Simulation summary

Task: estimate the HSE06+SOC result for mobile holes (h⁺) in hieratite (potassium hexafluorosilicate) (remark: The holes are so heavy that they may hop rather than move in bands, which the calculation assumes).
Answer: Seebeck coefficient at 600 K and a carrier concentration of 1e+18 cm⁻³ 894 μV/K, Seebeck coefficient at 600 K and a carrier concentration of 1e+19 cm⁻³ 696 μV/K, Seebeck coefficient at 600 K and a carrier concentration of 1e+20 cm⁻³ 497 μV/K and Seebeck coefficient at 600 K and a carrier concentration of 1e+21 cm⁻³ 298 μV/K

Task: estimate the r2SCAN+SOC result for mobile holes (h⁺) in Ba<sub>2</sub>Zn<sub>7</sub>F<sub>18</sub> (space group P-1, no. 2) (remark: The holes are so heavy that they may hop rather than move in bands, which the calculation assumes).
Answer: Seebeck coefficient at 600 K and a carrier concentration of 1e+18 cm⁻³ 820 μV/K, Seebeck coefficient at 600 K and a carrier concentration of 1e+19 cm⁻³ 622 μV/K, Seebeck coefficient at 600 K and a carrier concentration of 1e+20 cm⁻³ 424 μV/K and Seebeck coefficient at 600 K and a carrier concentration of 1e+21 cm⁻³ 225 μV/K

Task: estimate the HSE06+SOC result for electron carriers in BaCuN (space group C2/c, no. 15).
Answer: Seebeck coefficient at 600 K and a carrier concentration of 1e+18 cm⁻³ -422 μV/K, Seebeck coefficient at 600 K and a carrier concentration of 1e+19 cm⁻³ -241 μV/K and Seebeck coefficient at 600 K and a carrier concentration of 1e+20 cm⁻³ -89 μV/K

Task: estimate the HSE06+SOC result for electron carriers in Sr<sub>2</sub>ZnSbN (space group P2<sub>1</sub>/m, no. 11).
Answer: Seebeck coefficient at 600 K and a carrier concentration of 1e+18 cm⁻³ -665 μV/K, Seebeck coefficient at 600 K and a carrier concentration of 1e+19 cm⁻³ -467 μV/K, Seebeck coefficient at 600 K and a carrier concentration of 1e+20 cm⁻³ -272 μV/K and Seebeck coefficient at 600 K and a carrier concentration of 1e+21 cm⁻³ -97 μV/K

Q: What does HSE06+SOC give for electron carriers in Y<sub>2</sub>ScN<sub>3</sub> (space group P-3m1, no. 164)?
A: The Seebeck coefficient at 600 K and a carrier concentration of 1e+18 cm⁻³ is -536 μV/K, the Seebeck coefficient at 600 K and a carrier concentration of 1e+19 cm⁻³ is -340 μV/K, the Seebeck coefficient at 600 K and a carrier concentration of 1e+20 cm⁻³ is -158 μV/K and the Seebeck coefficient at 600 K and a carrier concentration of 1e+21 cm⁻³ is -45 μV/K.

Task: estimate the r2SCAN+SOC result for mobile holes (h⁺) in Na<sub>2</sub>SrP<sub>4</sub>O<sub>12</sub> (space group P4/nbm, no. 125).
Answer: Seebeck coefficient at 600 K and a carrier concentration of 1e+18 cm⁻³ 693 μV/K, Seebeck coefficient at 600 K and a carrier concentration of 1e+19 cm⁻³ 494 μV/K, Seebeck coefficient at 600 K and a carrier concentration of 1e+20 cm⁻³ 299 μV/K and Seebeck coefficient at 600 K and a carrier concentration of 1e+21 cm⁻³ 124 μV/K

Q: What does HSE06+SOC give for electrons in Sb3SeS3 (space group P-1)?
A: The Seebeck coefficient at 600 K and a carrier concentration of 1e+18 cm⁻³ is -2 μV/K, the Seebeck coefficient at 600 K and a carrier concentration of 1e+19 cm⁻³ is -2 μV/K, the Seebeck coefficient at 600 K and a carrier concentration of 1e+20 cm⁻³ is -2 μV/K and the Seebeck coefficient at 600 K and a carrier concentration of 1e+21 cm⁻³ is 0 μV/K.

Q: What does r2SCAN+SOC give for electron carriers in CaAl<sub>2</sub>Ge<sub>2</sub>O<sub>8</sub> (space group P-3, no. 147)?
A: The Seebeck coefficient at 600 K and a carrier concentration of 1e+18 cm⁻³ is -480 μV/K, the Seebeck coefficient at 600 K and a carrier concentration of 1e+19 cm⁻³ is -285 μV/K and the Seebeck coefficient at 600 K and a carrier concentration of 1e+20 cm⁻³ is -115 μV/K.

Task: estimate the HSE06+SOC result for holes in Ag5InF8 (space group C2/m) (remark: The holes are so heavy that they may hop rather than move in bands, which the calculation assumes).
Answer: Seebeck coefficient at 600 K and a carrier concentration of 1e+18 cm⁻³ 813 μV/K, Seebeck coefficient at 600 K and a carrier concentration of 1e+19 cm⁻³ 615 μV/K, Seebeck coefficient at 600 K and a carrier concentration of 1e+20 cm⁻³ 417 μV/K and Seebeck coefficient at 600 K and a carrier concentration of 1e+21 cm⁻³ 222 μV/K

Task: estimate the r2SCAN+SOC result for electron carriers in CaMg<sub>2</sub>Ga<sub>2</sub>N<sub>4</sub> (space group Cm, no. 8).
Answer: Seebeck coefficient at 600 K and a carrier concentration of 1e+18 cm⁻³ -393 μV/K, Seebeck coefficient at 600 K and a carrier concentration of 1e+19 cm⁻³ -204 μV/K and Seebeck coefficient at 600 K and a carrier concentration of 1e+20 cm⁻³ -68 μV/K

Q: What does r2SCAN+SOC give for electron carriers in Ag<sub>2</sub>Al<sub>2</sub>Se<sub>3</sub>S (space group C2, no. 5)?
A: The Seebeck coefficient at 600 K and a carrier concentration of 1e+18 cm⁻³ is -371 μV/K, the Seebeck coefficient at 600 K and a carrier concentration of 1e+19 cm⁻³ is -184 μV/K and the Seebeck coefficient at 600 K and a carrier concentration of 1e+20 cm⁻³ is -58 μV/K.

Task: estimate the r2SCAN+SOC result for electron carriers in C<sub>12</sub>H<sub>24</sub>MgO<sub>2</sub> (space group P-1, no. 2).
Answer: Seebeck coefficient at 600 K and a carrier concentration of 1e+18 cm⁻³ -728 μV/K, Seebeck coefficient at 600 K and a carrier concentration of 1e+19 cm⁻³ -530 μV/K, Seebeck coefficient at 600 K and a carrier concentration of 1e+20 cm⁻³ -332 μV/K and Seebeck coefficient at 600 K and a carrier concentration of 1e+21 cm⁻³ -134 μV/K

Task: estimate the HSE06+SOC result for electron carriers in AgIn<sub>2</sub>SbTe<sub>2</sub> (space group Cmc2<sub>1</sub>, no. 36).
Answer: Seebeck coefficient at 600 K and a carrier concentration of 1e+18 cm⁻³ -238 μV/K, Seebeck coefficient at 600 K and a carrier concentration of 1e+19 cm⁻³ -106 μV/K and Seebeck coefficient at 600 K and a carrier concentration of 1e+20 cm⁻³ -97 μV/K

Q: What does HSE06+SOC give for electron carriers in Y<sub>2</sub>ZnO<sub>4</sub> (space group C2/m, no. 12)?
A: The Seebeck coefficient at 600 K and a carrier concentration of 1e+18 cm⁻³ is -507 μV/K, the Seebeck coefficient at 600 K and a carrier concentration of 1e+19 cm⁻³ is -311 μV/K and the Seebeck coefficient at 600 K and a carrier concentration of 1e+20 cm⁻³ is -134 μV/K.

Task: estimate the r2SCAN+SOC result for holes in Ge3As2Se6 (space group R-3m) (remark: The undoped crystal's own electrons and holes change the coefficient by 10 μV/K or more up to 10¹⁹ per cm³ at 600 K and up to 10²⁰ at 900 K, and the second set's often at heavier doping and lower temperature too. Those values hang on the gap, and on giving electrons and holes the same relaxation time. r2SCAN usually makes a gap too narrow. HSE06 gives these bands a gap of 0.54 eV).
Answer: Seebeck coefficient at 600 K and a carrier concentration of 1e+18 cm⁻³ 79 μV/K, Seebeck coefficient at 600 K and a carrier concentration of 1e+19 cm⁻³ 301 μV/K, Seebeck coefficient at 600 K and a carrier concentration of 1e+20 cm⁻³ 197 μV/K and Seebeck coefficient at 600 K and a carrier concentration of 1e+21 cm⁻³ 90 μV/K

Q: What does HSE06+SOC give for holes in CsAgCl3 (space group I4/mmm)?
A: The Seebeck coefficient at 600 K and a carrier concentration of 1e+18 cm⁻³ is -10 μV/K, the Seebeck coefficient at 600 K and a carrier concentration of 1e+19 cm⁻³ is -10 μV/K, the Seebeck coefficient at 600 K and a carrier concentration of 1e+20 cm⁻³ is -9 μV/K and the Seebeck coefficient at 600 K and a carrier concentration of 1e+21 cm⁻³ is 7 μV/K.

Q: What does r2SCAN+SOC give for mobile holes (h⁺) in LaAgF<sub>4</sub> (space group P4/mmm, no. 123) (remark: The holes are so heavy that they may hop rather than move in bands, which the calculation assumes)?
A: The Seebeck coefficient at 600 K and a carrier concentration of 1e+18 cm⁻³ is 859 μV/K, the Seebeck coefficient at 600 K and a carrier concentration of 1e+19 cm⁻³ is 661 μV/K, the Seebeck coefficient at 600 K and a carrier concentration of 1e+20 cm⁻³ is 462 μV/K and the Seebeck coefficient at 600 K and a carrier concentration of 1e+21 cm⁻³ is 263 μV/K.

Q: What does HSE06+SOC give for mobile holes (h⁺) in Ba<sub>3</sub>In<sub>4</sub>O<sub>9</sub> (space group R32, no. 155)?
A: The Seebeck coefficient at 600 K and a carrier concentration of 1e+18 cm⁻³ is 807 μV/K, the Seebeck coefficient at 600 K and a carrier concentration of 1e+19 cm⁻³ is 608 μV/K, the Seebeck coefficient at 600 K and a carrier concentration of 1e+20 cm⁻³ is 410 μV/K and the Seebeck coefficient at 600 K and a carrier concentration of 1e+21 cm⁻³ is 209 μV/K.

Q: What does r2SCAN+SOC give for mobile holes (h⁺) in BaCaTa<sub>2</sub>O<sub>7</sub> (space group Immm, no. 71)?
A: The Seebeck coefficient at 600 K and a carrier concentration of 1e+18 cm⁻³ is 700 μV/K, the Seebeck coefficient at 600 K and a carrier concentration of 1e+19 cm⁻³ is 502 μV/K, the Seebeck coefficient at 600 K and a carrier concentration of 1e+20 cm⁻³ is 302 μV/K and the Seebeck coefficient at 600 K and a carrier concentration of 1e+21 cm⁻³ is 103 μV/K.

Q: What does HSE06+SOC give for electron carriers in thallium tetrafluoroborate (TlBF<sub>4</sub>) (space group Pnma, no. 62)?
A: The Seebeck coefficient at 600 K and a carrier concentration of 1e+18 cm⁻³ is -642 μV/K, the Seebeck coefficient at 600 K and a carrier concentration of 1e+19 cm⁻³ is -444 μV/K, the Seebeck coefficient at 600 K and a carrier concentration of 1e+20 cm⁻³ is -252 μV/K and the Seebeck coefficient at 600 K and a carrier concentration of 1e+21 cm⁻³ is -96 μV/K.

Task: estimate the r2SCAN+SOC result for mobile holes (h⁺) in lutetium orthovanadate (LuVO<sub>4</sub>) (space group Cmcm, no. 63).
Answer: Seebeck coefficient at 600 K and a carrier concentration of 1e+18 cm⁻³ 800 μV/K, Seebeck coefficient at 600 K and a carrier concentration of 1e+19 cm⁻³ 602 μV/K, Seebeck coefficient at 600 K and a carrier concentration of 1e+20 cm⁻³ 403 μV/K and Seebeck coefficient at 600 K and a carrier concentration of 1e+21 cm⁻³ 208 μV/K

Q: What does HSE06+SOC give for electrons in GaAl2Sb3 (space group Cc)?
A: The Seebeck coefficient at 600 K and a carrier concentration of 1e+18 cm⁻³ is -639 μV/K, the Seebeck coefficient at 600 K and a carrier concentration of 1e+19 cm⁻³ is -442 μV/K, the Seebeck coefficient at 600 K and a carrier concentration of 1e+20 cm⁻³ is -249 μV/K and the Seebeck coefficient at 600 K and a carrier concentration of 1e+21 cm⁻³ is -92 μV/K.

Task: estimate the r2SCAN+SOC result for mobile holes (h⁺) in Cu<sub>2</sub>MgSiSeS<sub>3</sub> (space group Cm, no. 8).
Answer: Seebeck coefficient at 600 K and a carrier concentration of 1e+18 cm⁻³ 744 μV/K, Seebeck coefficient at 600 K and a carrier concentration of 1e+19 cm⁻³ 546 μV/K, Seebeck coefficient at 600 K and a carrier concentration of 1e+20 cm⁻³ 352 μV/K and Seebeck coefficient at 600 K and a carrier concentration of 1e+21 cm⁻³ 182 μV/K

Q: What does r2SCAN+SOC give for holes in YWN3 (space group P21/m)?
A: The Seebeck coefficient at 600 K and a carrier concentration of 1e+18 cm⁻³ is 732 μV/K, the Seebeck coefficient at 600 K and a carrier concentration of 1e+19 cm⁻³ is 534 μV/K, the Seebeck coefficient at 600 K and a carrier concentration of 1e+20 cm⁻³ is 337 μV/K and the Seebeck coefficient at 600 K and a carrier concentration of 1e+21 cm⁻³ is 149 μV/K.